Simulation summary

cubic SrLaMgTaO6 (F-43m) was studied in r2SCAN shifted to the HSE06 gap, where its n(0) equals 2.02, its high-frequency dielectric constant ε∞ equals 4.08, its refractive index at 589 nm equals 2.06, its Abbe number equals 37, its E_onset (direct absorption, α = 1/μm) equals 5.38 eV and its calculated excess of the optical onset over the energy gap equals 0.16 eV.
Within r2SCAN + spin-orbit coupling, cubic TiFe4Al (F-43m) is found to have an orbital moment of Ti for a-axis magnetisation of -0.020 Bohr magnetons, an orbital moment of Fe for a-axis magnetisation of 0.036 Bohr magnetons and an orbital moment of Al for a-axis magnetisation of 0.002 Bohr magnetons.
orthorhombic La3AuZn (Cmcm) was studied in DFT (r2SCAN), where its N(EF) equals 0.75 per eV per atom.
Within r2SCAN+U, monoclinic Na2CaUO4 (P2/m) is found to have a density of states effective mass for electrons of 6.3 m_e, a 300 K effective density of conduction-band states NC of 3.9e+20 cm^-3, a separation between the lowest conduction band and the next one of the same spin of 0.00 eV, a separation between the spin-up and spin-down conduction band minima of 0.28 eV, a hole effective mass mh* of 7.8 m_e and a valence band DOS mass of 8.2 m_e.
Within DFT (r2SCAN), tetragonal Sc3FePd12 (P4/mmm) is found to have an average volume of scandium atoms by Bader partitioning of 9.8 Å^3, an average volume of iron atoms by Bader partitioning of 11.0 Å^3 and an average volume of palladium atoms by Bader partitioning of 17.1 Å^3.
Within PBEsol0, Rb2CdZnP2 (P-6m2) is found to have a calculated energy gap of 1.58 eV.
AlAs(111)A (F-43m) with a NaYS2(0001) (R-3m) overlayer, lattice match 3 was studied in r2SCAN+rVV10 with HSE06 band edges, where its valence band step from the substrate to the film equals -2.31 eV and its conduction band step from the substrate to the film equals -1.11 eV.
Within DFT (r2SCAN), davanite (K2TiSi6O15) is found to have a 3p orbital population per K atom (occupied states) of 6.0, a K 3p-band center vs. VBM (occupied states) of -11.34 eV, a 3d orbital population per Ti atom (occupied states) of 1.9, a Ti 3d-band center vs. VBM (occupied states) of -3.19 eV, a 3p orbital population per Si atom (occupied states) of 0.9 and a Si 3p-band center vs. VBM (occupied states) of -4.83 eV.
trigonal BiAlSbO6 (P-31c) was studied in DFT (r2SCAN), where its ρ × λ (worst axis) equals 32.6 ×10⁻¹⁶ Ω m².
Within r2SCAN with HSE06 band edges, an O_N center in monoclinic Mg2TaN3 (C2/m) (8j site at (0.25, 0.17, 0.27)) (remark: further charges may be stable) is found to have an E(+1/0) - E_VBM of 2.13 eV and an E_CBM - E(+1/0) of 0.00 eV.
SnGe2Se2S (Cmc21) was studied in r2SCAN+rVV10, where its average volume of tin atoms by Bader partitioning equals 31.9 Å^3, its average volume of germanium atoms by Bader partitioning equals 24.0 Å^3, its average volume of selenium atoms by Bader partitioning equals 34.2 Å^3 and its average volume of sulfur atoms by Bader partitioning equals 29.9 Å^3.
tetragonal YMn2Ga2C (P4/mmm) (-3% uniaxial strain parallel to [100]) was studied in hybrid DFT (HSE06), where its cell volume per atom equals 15.2 Å3/atom.
Within DFT (r2SCAN), rhombohedral Bi6ZrO12 (R-3) is found to have a total magnetic moment per atom of 0.10 μ_B/atom.
monoclinic Ti4Mo2Si3C3 (C2/c) was studied in DFT (r2SCAN), where its N(EF) equals 0.47 per eV per atom.
Within DFT (PBEsol), a neutral As interstitial in Y4AsSe3 (Pm-3m) (32-atom cell) is found to have a density of states within about 0.4 eV of the Fermi energy of 0.372 states/eV per atom.
Measurements on Al2Cu (Al2Cu type, I4/mcm) find a band gap of 0 eV (a metal, no gap). Within DFT (PBEsol), Al2Cu (C2/m) is found to have a calculated energy gap of 0.00 eV.